Computed values

[DFT (r2SCAN)] GdLa7O12 (#24): electron occupation of the 5d subshell per lanthanum atom = 1.2, normalized first moment of the occupied La 5d projected density of states about the VBM = -1.62 eV, electron occupation of the 4f subshell per lanthanum atom = 0.2, normalized first moment of the occupied La 4f projected density of states about the VBM = -0.77 eV, electron occupation of the 5d subshell per gadolinium atom = 1.2, normalized first moment of the occupied Gd 5d projected density of states about the VBM = -1.58 eV
[DFT (r2SCAN)] PdBaGe3 (#107): electron occupation of the 4p subshell per germanium atom = 2.8, occupied Ge 4p band center relative to the Fermi level = -3.07 eV
[r2SCAN+U] NaNpP2O7 (C2): electron occupation of the 2p subshell per oxygen atom = 4.8, normalized first moment of the occupied O 2p projected density of states about the VBM = -5.36 eV
[DFT (r2SCAN)] Sn2PtPd9 (#123): electron occupation of the 5p subshell per tin atom = 2.4, occupied Sn 5p band center relative to the Fermi level = -4.34 eV
[DFT (r2SCAN)] InCu2Pd5 (#139): electron occupation of the 5p subshell per indium atom = 2.1, occupied In 5p band center relative to the Fermi level = -3.87 eV
[DFT (r2SCAN)] SnAgYS3 (#62): electron occupation of the 4d subshell per silver atom = 9.8, normalized first moment of the occupied Ag 4d projected density of states about the VBM = -3.88 eV, electron occupation of the 4d subshell per yttrium atom = 1.8, electron occupation of the 5s subshell per tin atom = 1.9, normalized first moment of the occupied Sn 5s projected density of states about the VBM = -5.28 eV, electron occupation of the 5p subshell per tin atom = 1.6
[DFT (r2SCAN)] SnPtRh3 (#2): electron occupation of the 5p subshell per tin atom = 2.6, occupied Sn 5p band center relative to the Fermi level = -4.46 eV
[DFT (r2SCAN)] MgZn4 (Cmcm): electron occupation of the 3d subshell per zinc atom = 10, occupied Zn 3d band center relative to the Fermi level = -7.92 eV
[r2SCAN+rVV10] ordered LaTe0.25S0.75 (#194): electron occupation of the 5d subshell per lanthanum atom = 2.1, electron occupation of the 4f subshell per lanthanum atom = 0.2, occupied La 4f band center relative to the Fermi level = -2.47 eV, electron occupation of the 5s subshell per tellurium atom = 1.6, occupied Te 5s band center relative to the Fermi level = -11.81 eV, electron occupation of the 5p subshell per tellurium atom = 4.4
[DFT (r2SCAN)] In2Pd9Mg (#123): electron occupation of the 4d subshell per palladium atom = 9.4, occupied Pd 4d band center relative to the Fermi level = -2.50 eV, electron occupation of the 5s subshell per indium atom = 1.1, occupied In 5s band center relative to the Fermi level = -5.96 eV, electron occupation of the 5p subshell per indium atom = 1.9, occupied In 5p band center relative to the Fermi level = -3.63 eV
[DFT (r2SCAN)] Ba6ON2F3 (C2/m): electron occupation of the 5p subshell per barium atom = 5.9, occupied Ba 5p band center relative to the Fermi level = -14.22 eV, electron occupation of the 2p subshell per oxygen atom = 5.3, occupied O 2p band center relative to the Fermi level = -4.04 eV, electron occupation of the 2p subshell per nitrogen atom = 4.7, occupied N 2p band center relative to the Fermi level = -2.13 eV
[DFT (r2SCAN)] Zn2Ir3Hf2 (#12): electron occupation of the 5d subshell per hafnium atom = 3.1, occupied Hf 5d band center relative to the Fermi level = -3.25 eV, electron occupation of the 5d subshell per iridium atom = 8.1, occupied Ir 5d band center relative to the Fermi level = -2.97 eV, electron occupation of the 3d subshell per zinc atom = 9.9, occupied Zn 3d band center relative to the Fermi level = -7.29 eV
[DFT (r2SCAN)] RhFeTiGe (#216): electron occupation of the 3d subshell per titanium atom = 2.9, occupied Ti 3d band center relative to the Fermi level = -2.56 eV, electron occupation of the 3d subshell per iron atom = 7.0, occupied Fe 3d band center relative to the Fermi level = -1.91 eV, electron occupation of the 4d subshell per rhodium atom = 8.4, occupied Rh 4d band center relative to the Fermi level = -3.52 eV
[r2SCAN+rVV10] C9H15NO2 (#1): electron occupation of the 2p subshell per carbon atom = 2.8, normalized first moment of the occupied C 2p projected density of states about the VBM = -4.53 eV, electron occupation of the 1s subshell per hydrogen atom = 0.7, normalized first moment of the occupied H 1s projected density of states about the VBM = -4.77 eV, electron occupation of the 2p subshell per oxygen atom = 4.6, normalized first moment of the occupied O 2p projected density of states about the VBM = -3.01 eV
[DFT (r2SCAN)] Ag3NiMg4 (#123): electron occupation of the 3d subshell per nickel atom = 9.1, occupied Ni 3d band center relative to the Fermi level = -1.46 eV, electron occupation of the 4d subshell per silver atom = 9.9, occupied Ag 4d band center relative to the Fermi level = -5.43 eV
[DFT (r2SCAN)] AlZn2CuIr2Zr3 (#38): electron occupation of the 3d subshell per zinc atom = 9.9, occupied Zn 3d band center relative to the Fermi level = -7.21 eV, electron occupation of the 3p subshell per aluminum atom = 2.5, occupied Al 3p band center relative to the Fermi level = -3.11 eV